## KNa2PO4 [I-42m]
r²SCAN results
unit cell volume: 220.3 Å³
number of atoms in the cell: 16

## PdPt15Si24 [P3m1]
r²SCAN results
unit cell volume (40 atoms): 635.6 Å³
volume per atom: 15.89 Å³

## MgAl2O4 (magnesium aluminate) [R3m]
PET-OMAD-S (machine-learned potential) results
cell volume (hexagonal axes, Z = 6): 397.9 Å³

## SnZr2CGe2 [I-4m2]
LAK results
volume of the conventional unit cell (12 atoms): 297.3 Å³